Computed values

Calculations on orthorhombic Al5O6(BO3) [Cmc21] with r2SCAN (remark: signs depend on the cell's orientation) yield a piezoelectric polarisation per unit strain, e15 of 0.02 C m⁻², a piezoelectric polarisation per unit strain, e24 of 0.11 C m⁻², a piezoelectric polarisation per unit strain, e31 of -0.04 C m⁻², a piezoelectric polarisation per unit strain, e32 of 0.10 C m⁻² and a piezoelectric polarisation per unit strain, e33 of -0.13 C m⁻².
Calculations on Sr2MoO5 [P1] with r2SCAN (remark: signs depend on the cell's orientation) yield a piezoelectric polarisation per unit strain, e11 of -0.51 C m⁻², a piezoelectric polarisation per unit strain, e12 of -0.01 C m⁻², a piezoelectric polarisation per unit strain, e13 of 0.00 C m⁻², a piezoelectric polarisation per unit strain, e14 of 0.01 C m⁻², a piezoelectric polarisation per unit strain, e15 of 0.00 C m⁻² and a piezoelectric polarisation per unit strain, e16 of 0.00 C m⁻².
With r²SCAN+U and HSE06, we obtain for triclinic Zr11VO24 [P1] (remark: signs depend on the cell's orientation) a piezoelectric polarisation per unit strain, e21 of -0.29 C m⁻², a piezoelectric polarisation per unit strain, e22 of -0.36 C m⁻², a piezoelectric polarisation per unit strain, e23 of 0.09 C m⁻², a piezoelectric polarisation per unit strain, e24 of -0.03 C m⁻², a piezoelectric polarisation per unit strain, e25 of 0.04 C m⁻² and a piezoelectric polarisation per unit strain, e26 of 0.09 C m⁻².
With r²SCAN+rVV10 and r²SCAN, we obtain for monoclinic CdZn2Se3 [Cc] (remark: signs depend on the cell's orientation) a piezoelectric polarisation per unit strain, e31 of -0.07 C m⁻², a piezoelectric polarisation per unit strain, e32 of -0.06 C m⁻², a piezoelectric polarisation per unit strain, e33 of 0.15 C m⁻² and a piezoelectric polarisation per unit strain, e35 of 0.00 C m⁻².
Calculations on YAs3O9 [Cc] with r2SCAN (remark: signs depend on the cell's orientation) yield a piezoelectric polarisation per unit strain, e11 of -0.08 C m⁻², a piezoelectric polarisation per unit strain, e12 of -0.18 C m⁻², a piezoelectric polarisation per unit strain, e13 of -0.12 C m⁻², a piezoelectric polarisation per unit strain, e15 of 0.00 C m⁻², a piezoelectric polarisation per unit strain, e24 of 0.25 C m⁻² and a piezoelectric polarisation per unit strain, e26 of 0.09 C m⁻².
Calculations on rhombohedral HgZnSeS [R3m] with r²SCAN+rVV10 and r²SCAN (remark: signs depend on the cell's orientation) yield a piezoelectric polarisation per unit strain, e15 of 0.27 C m⁻², a piezoelectric polarisation per unit strain, e22 of 0.36 C m⁻², a piezoelectric polarisation per unit strain, e31 of 0.18 C m⁻² and a piezoelectric polarisation per unit strain, e33 of -0.43 C m⁻².
Calculations on half-Heusler HoAuSn with r2SCAN (remark: signs depend on the cell's orientation) yield a piezoelectric polarisation per unit strain, e14 of 0.39 C m⁻².
With r2SCAN, we obtain for Sr2MgGe2O7 melilite (remark: signs depend on the cell's orientation) a piezoelectric polarisation per unit strain, e14 of 0.14 C m⁻² and a piezoelectric polarisation per unit strain, e36 of -0.09 C m⁻².
Calculations on C4H6CuO5 [Pmn21] with r²SCAN+rVV10 and HSE06 (remark: signs depend on the cell's orientation) yield a piezoelectric polarisation per unit strain, e15 of 0.16 C m⁻², a piezoelectric polarisation per unit strain, e24 of 0.04 C m⁻², a piezoelectric polarisation per unit strain, e31 of 0.23 C m⁻², a piezoelectric polarisation per unit strain, e32 of 0.00 C m⁻² and a piezoelectric polarisation per unit strain, e33 of 0.12 C m⁻².
Calculations on WZ InP with r²SCAN+rVV10 and r²SCAN (remark: signs depend on the cell's orientation) yield a piezoelectric polarisation per unit strain, e15 of -0.07 C m⁻², a piezoelectric polarisation per unit strain, e31 of -0.10 C m⁻² and a piezoelectric polarisation per unit strain, e33 of 0.07 C m⁻².